Crystal & Space group & System & Method & Result \\
\hline
BiRuSe & P2$_{1}$/c & for T = 300 K & r2SCAN & lattice thermal conductivity 11 W/(m K); isotopically pure lattice thermal conductivity 12 W/(m K); lattice thermal conductivity in 100 nm grains 5.1 W/(m K); lattice thermal diffusivity 6.2 mm²/s; isochoric heat capacity 1.84 MJ/(m³ K); heat capacity weighted anharmonic linewidth percent of frequency 0.42 \\
ordered Ba$_{0.2}$Sr$_{0.8}$S & Immm & for T = 600 K & r²SCAN+rVV10 & lattice thermal conductivity 3.2 W/(m K); isotopically pure lattice thermal conductivity 3.2 W/(m K); lattice thermal conductivity in 100 nm grains 2.1 W/(m K); lattice thermal diffusivity 2.2 mm²/s; isochoric heat capacity 1.44 MJ/(m³ K); heat capacity weighted anharmonic linewidth percent of frequency 3.2 \\
LuY$_{15}$O$_{24}$ & C2 & for T = 600 K & r2SCAN & lattice thermal conductivity 5.4 W/(m K); isotopically pure lattice thermal conductivity 5.5 W/(m K); lattice thermal conductivity in 100 nm grains 3.6 W/(m K); lattice thermal diffusivity 2.1 mm²/s; isochoric heat capacity 2.63 MJ/(m³ K); heat capacity weighted anharmonic linewidth percent of frequency 3.0 \\
monoclinic GaTe & C2/m & at 600 K & r²SCAN+rVV10 & lattice thermal conductivity (a) 1.1 W/(m K); lattice thermal conductivity (b) 4.6 W/(m K); lattice thermal conductivity (c) 1.3 W/(m K) \\
Mg$_{2}$Te$_{3}$ & C2/c & for T = 300 K & r²SCAN+rVV10 & lattice thermal conductivity (a) 0.92 W/(m K); lattice thermal conductivity (b) 1.2 W/(m K); lattice thermal conductivity (c) 2.0 W/(m K) \\
Ba$_{2}$VN$_{3}$ & Cmce & for T = 300 K & r2SCAN & lattice thermal conductivity 2.1 W/(m K); isotopically pure lattice thermal conductivity 2.1 W/(m K); lattice thermal conductivity in 100 nm grains 1.7 W/(m K); lattice thermal diffusivity 1.1 mm²/s; isochoric heat capacity 1.80 MJ/(m³ K); heat capacity weighted anharmonic linewidth percent of frequency 3.0 \\
BaSnS$_{2}$ & Pm & for T = 300 K & r²SCAN+rVV10 & lattice thermal conductivity (a) 2.4 W/(m K); lattice thermal conductivity (b) 3.1 W/(m K); lattice thermal conductivity (c) 2.8 W/(m K) \\
Mn$_{2}$GeSe$_{4}$ & I-42m & for T = 600 K & r²SCAN+rVV10 & lattice thermal conductivity (a) 1.3 W/(m K); lattice thermal conductivity (b) 1.3 W/(m K); lattice thermal conductivity (c) 2.3 W/(m K) \\
BaPr$_{2}$MnS$_{5}$ & I4/mcm & for T = 300 K & r2SCAN & lattice thermal conductivity 1.3 W/(m K); isotopically pure lattice thermal conductivity 1.3 W/(m K); lattice thermal conductivity in 100 nm grains 1.0 W/(m K); lattice thermal diffusivity 0.79 mm²/s; isochoric heat capacity 1.59 MJ/(m³ K); heat capacity weighted anharmonic linewidth percent of frequency 3.8 \\
Ga$_{4}$Cr$_{2}$O$_{9}$ & P-3c1 & for T = 300 K & r²SCAN+U & lattice thermal conductivity 14 W/(m K); isotopically pure lattice thermal conductivity 14 W/(m K); lattice thermal conductivity in 100 nm grains 7.2 W/(m K); lattice thermal diffusivity 4.5 mm²/s; isochoric heat capacity 3.12 MJ/(m³ K); heat capacity weighted anharmonic linewidth percent of frequency 1.4 \\
CoPt3O6 & Cmmm & at 300 K & r²SCAN+U & lattice thermal conductivity 30 W/(m K); isotopically pure lattice thermal conductivity 30 W/(m K); lattice thermal conductivity in 100 nm grains 14 W/(m K); lattice thermal diffusivity 11 mm²/s; isochoric heat capacity 2.70 MJ/(m³ K); heat capacity weighted anharmonic linewidth percent of frequency 0.83 \\
CuZrTiO$_{5}$ & P2$_{1}$2$_{1}$2$_{1}$ & for T = 600 K & r2SCAN & lattice thermal conductivity (a) 2.6 W/(m K); lattice thermal conductivity (b) 2.5 W/(m K); lattice thermal conductivity (c) 1.9 W/(m K) \\
ordered MgTe$_{0.75}$Se$_{0.25}$ & R3m & for T = 300 K & r²SCAN+rVV10 & lattice thermal conductivity 9.2 W/(m K); isotopically pure lattice thermal conductivity 9.7 W/(m K); lattice thermal conductivity in 100 nm grains 4.8 W/(m K); lattice thermal diffusivity 7.5 mm²/s; isochoric heat capacity 1.23 MJ/(m³ K); heat capacity weighted anharmonic linewidth percent of frequency 0.94 \\
Ba$_{3}$MnSn$_{2}$O$_{9}$ & P-3m1 & for T = 600 K & r²SCAN+U & lattice thermal conductivity (a) 3.5 W/(m K); lattice thermal conductivity (b) 3.5 W/(m K); lattice thermal conductivity (c) 3.5 W/(m K) \\
LaSeF & P63/mmc & at 300 K & r2SCAN & lattice thermal conductivity 5.2 W/(m K); isotopically pure lattice thermal conductivity 5.3 W/(m K); lattice thermal conductivity in 100 nm grains 4.1 W/(m K); lattice thermal diffusivity 2.8 mm²/s; isochoric heat capacity 1.83 MJ/(m³ K); heat capacity weighted anharmonic linewidth percent of frequency 1.3 \\
Mn$_{3}$PtO$_{8}$ & R-3m & for T = 600 K & r²SCAN+U+rVV10 & lattice thermal conductivity 25 W/(m K); isotopically pure lattice thermal conductivity 25 W/(m K); lattice thermal conductivity in 100 nm grains 15 W/(m K); lattice thermal diffusivity 7.2 mm²/s; isochoric heat capacity 3.46 MJ/(m³ K); heat capacity weighted anharmonic linewidth percent of frequency 0.84 \\
Cu2MnSiSe4 & Pmn21 & at 300 K & r2SCAN & lattice thermal conductivity 3.3 W/(m K); isotopically pure lattice thermal conductivity 3.3 W/(m K); lattice thermal conductivity in 100 nm grains 1.7 W/(m K); lattice thermal diffusivity 1.8 mm²/s; isochoric heat capacity 1.78 MJ/(m³ K); heat capacity weighted anharmonic linewidth percent of frequency 2.5 \\
FeIn$_{2}$AlO$_{6}$ & R3 & for T = 300 K & r²SCAN+U & lattice thermal conductivity 11 W/(m K); isotopically pure lattice thermal conductivity 11 W/(m K); lattice thermal conductivity in 100 nm grains 5.5 W/(m K); lattice thermal diffusivity 3.8 mm²/s; isochoric heat capacity 2.90 MJ/(m³ K); heat capacity weighted anharmonic linewidth percent of frequency 1.8 \\
calcium manganite (CaMnO$_{3}$) & Pnma & for T = 600 K & r²SCAN+U & lattice thermal conductivity (a) 4.7 W/(m K); lattice thermal conductivity (b) 4.5 W/(m K); lattice thermal conductivity (c) 4.4 W/(m K) \\
FeSc2SnO6 & P1 & at 300 K & r²SCAN+U & lattice thermal conductivity 8.6 W/(m K); isotopically pure lattice thermal conductivity 8.7 W/(m K); lattice thermal conductivity in 100 nm grains 5.2 W/(m K); lattice thermal diffusivity 3.1 mm²/s; isochoric heat capacity 2.75 MJ/(m³ K); heat capacity weighted anharmonic linewidth percent of frequency 1.7 \\
BaZnOTe & P6$_{3}$mc & for T = 300 K & r²SCAN+rVV10 & lattice thermal conductivity (a) 3.9 W/(m K); lattice thermal conductivity (b) 3.9 W/(m K); lattice thermal conductivity (c) 2.0 W/(m K) \\
Gd$_{6}$MoO$_{12}$ & R-3 & for T = 600 K & r2SCAN & lattice thermal conductivity (a) 1.9 W/(m K); lattice thermal conductivity (b) 1.9 W/(m K); lattice thermal conductivity (c) 2.1 W/(m K) \\
β-copper tetraborate & - & for T = 600 K & r2SCAN & lattice thermal conductivity (a) 12 W/(m K); lattice thermal conductivity (b) 12 W/(m K); lattice thermal conductivity (c) 16 W/(m K) \\
AgBS2 & I-42d & at 600 K & r2SCAN & lattice thermal conductivity (a) 1.5 W/(m K); lattice thermal conductivity (b) 1.5 W/(m K); lattice thermal conductivity (c) 1.3 W/(m K) \\
In$_{2}$AlCrO$_{6}$ & R3 & for T = 600 K & r²SCAN+U & lattice thermal conductivity 5.7 W/(m K); isotopically pure lattice thermal conductivity 5.7 W/(m K); lattice thermal conductivity in 100 nm grains 3.9 W/(m K); lattice thermal diffusivity 1.6 mm²/s; isochoric heat capacity 3.60 MJ/(m³ K); heat capacity weighted anharmonic linewidth percent of frequency 3.1 \\
Sr$_{2}$YBiO$_{6}$ & P2$_{1}$/c & for T = 300 K & r2SCAN & lattice thermal conductivity (a) 3.5 W/(m K); lattice thermal conductivity (b) 3.3 W/(m K); lattice thermal conductivity (c) 3.6 W/(m K) \\
Fe$_{14}$O$_{15}$ & P-1 & for T = 600 K & r²SCAN+U & lattice thermal conductivity (a) 3.0 W/(m K); lattice thermal conductivity (b) 3.1 W/(m K); lattice thermal conductivity (c) 3.1 W/(m K) \\
Rb$_{2}$MnSe$_{2}$ & Ibam & for T = 300 K & r²SCAN+rVV10 & lattice thermal conductivity (a) 0.94 W/(m K); lattice thermal conductivity (b) 0.72 W/(m K); lattice thermal conductivity (c) 1.8 W/(m K) \\
double perovskite NaLa$_{2}$TaO$_{6}$ & - & for T = 300 K & r2SCAN & lattice thermal conductivity (a) 2.3 W/(m K); lattice thermal conductivity (b) 2.1 W/(m K); lattice thermal conductivity (c) 1.9 W/(m K) \\
V$_{3}$As$_{2}$O$_{9}$ & P4bm & for T = 300 K & r²SCAN+U+rVV10 & lattice thermal conductivity 7.2 W/(m K); isotopically pure lattice thermal conductivity 7.2 W/(m K); lattice thermal conductivity in 100 nm grains 4.2 W/(m K); lattice thermal diffusivity 2.9 mm²/s; isochoric heat capacity 2.47 MJ/(m³ K); heat capacity weighted anharmonic linewidth percent of frequency 1.4 \\
BiAlRuO6 & P42nm & at 600 K & r2SCAN & lattice thermal conductivity (a) 5.0 W/(m K); lattice thermal conductivity (b) 5.0 W/(m K); lattice thermal conductivity (c) 6.4 W/(m K) \\
BaB$_{2}$C$_{2}$ & I4/mcm & for T = 300 K & r2SCAN & lattice thermal conductivity (a) 42 W/(m K); lattice thermal conductivity (b) 42 W/(m K); lattice thermal conductivity (c) 17 W/(m K) \\